Calculated properties

r2SCAN+rVV10 gives 121Sb Mössbauer spectroscopy of rhombohedral Pb₃Sb₂Te₂S₄ (space group R3̄m, No. 166) a chemical isomer shift of antimony with respect to InSb of -7.00 mm/s, an eQV_zz(Sb) of 0.85 mm/s, a principal component of the electric field gradient at the antimony site of -1.94 ×10²¹ V/m² and an electric field gradient asymmetry η at the antimony nucleus of 0.00. r2SCAN+rVV10 gives orthorhombic CuSbS₂ (001) grown on orthorhombic SiS₂ (010) a separation work of 0.23 J/m^2, a d_min (film–substrate) of 2.48 Å and a dipole potential step across the interface of 0.39 eV. r2SCAN+rVV10 gives tetragonal KLiTe (space group P4/nmm, No. 129) an elastic stiffness constant C11 of 44.6 GPa, an elastic stiffness constant C12 of 8.9 GPa, an elastic stiffness constant C13 of 15.1 GPa, an elastic stiffness constant C33 of 34.3 GPa, an elastic stiffness constant C44 of 10.5 GPa and an elastic stiffness constant C66 of 19.5 GPa. r2SCAN gives orthorhombic MoRh₅Pt₂ (space group Pbam, No. 55) a principal component of the electric field gradient at the molybdenum site of 3.54 ×10²¹ V/m², an electric field gradient asymmetry η at the molybdenum nucleus of 0.51, an absolute value of the nuclear quadrupole coupling constant of molybdenum of 1.88 MHz and a highest Mo NQR frequency of 0.540 MHz.